Simulation summary

Eu2B5O9Cl (Pnn2, no. 34)
functional: r2SCAN shifted to the HSE06 gap
refractive index at 589 nm (along a): 1.69
refractive index at 589 nm (along b): 1.70
refractive index at 589 nm (along c): 1.68

EuLu2O4 (Pnma)
functional: r2SCAN shifted to the HSE06 gap
refractive index at 589 nm (along a): 2.12
refractive index at 589 nm (along b): 3.41
refractive index at 589 nm (along c): 2.24

GaOF (P21/c, no. 14)
functional: r2SCAN shifted to the HSE06 gap
refractive index at 589 nm (at 16° from a): 1.64
refractive index at 589 nm (along b): 1.65
refractive index at 589 nm (at 28° from c): 1.68

Sr2Ti6O11N2 (Cm)
functional: r2SCAN shifted to the HSE06 gap
refractive index at 589 nm (along a): 2.25
refractive index at 589 nm (along b): 2.30
refractive index at 589 nm (perpendicular to the ab plane): 2.46

NpMnZn2O6 (R-3, no. 148)
functional: r2SCAN+U shifted to the HSE06 gap
refractive index at 589 nm (across c): 3.35
refractive index at 589 nm (along c): 2.51

TcCsF8 (P4/nmm, no. 129)
functional: r2SCAN shifted to the HSE06 gap
refractive index at 589 nm (across c): 1.83
refractive index at 589 nm (along c): 1.81

UCsOBr4 (C2/m, no. 12)
functional: r2SCAN+rVV10 shifted to the HSE06 gap
refractive index at 589 nm (along b): 1.86
refractive index at 589 nm (at 35° from a): 1.97
refractive index at 589 nm (at 15° from c): 2.01

CrSc3S6 (R-3, no. 148)
functional: r2SCAN shifted to the HSE06 gap
refractive index at 589 nm (across c): 3.40
refractive index at 589 nm (along c): 3.62

RbRu(SO4)2 (C2/m)
functional: r2SCAN shifted to the HSE06 gap
refractive index at 589 nm (at 18° from a): 1.71
refractive index at 589 nm (at 13° from c): 1.76
refractive index at 589 nm (along b): 1.87

DyKO2 (R-3m, no. 166)
functional: r2SCAN shifted to the HSE06 gap
refractive index at 589 nm (across c): 1.87
refractive index at 589 nm (along c): 1.79

potassium beryllium oxalate (K2Be(C2O4)2) (Pnma, no. 62)
functional: r2SCAN shifted to the HSE06 gap
refractive index at 589 nm (along a): 1.60
refractive index at 589 nm (along b): 1.48
refractive index at 589 nm (along c): 1.63

U2LiNa3Te6 (C2/m, no. 12)
functional: r2SCAN+rVV10 shifted to the HSE06 gap
refractive index at 589 nm (along a): 0.12
refractive index at 589 nm (along b): 2.42
refractive index at 589 nm (perpendicular to the ab plane): 2.69

C8H4CaO4 (P21/c, no. 14)
functional: r2SCAN+rVV10 shifted to the HSE06 gap
refractive index at 589 nm (nearly perpendicular to the ab plane): 1.64
refractive index at 589 nm (along b): 1.72
refractive index at 589 nm (at 7° from a): 1.82

CoMgGe2O6 (P-1, no. 2)
functional: r2SCAN+U shifted to the HSE06 gap
refractive index at 589 nm (at 35° from a): 1.86
refractive index at 589 nm (at 45° from b): 1.88
refractive index at 589 nm (at 51° from c): 1.89

MoTh3N6 (Cmc21, no. 36)
functional: r2SCAN shifted to the HSE06 gap
refractive index at 589 nm (along a): 2.79
refractive index at 589 nm (along b): 2.80
refractive index at 589 nm (along c): 2.88

C17H15ClO3S (P-1, no. 2)
functional: r2SCAN+rVV10 shifted to the HSE06 gap
refractive index at 589 nm (at 32° from a): 1.72
refractive index at 589 nm (at 25° from c): 1.85
refractive index at 589 nm (at 43° from b): 2.01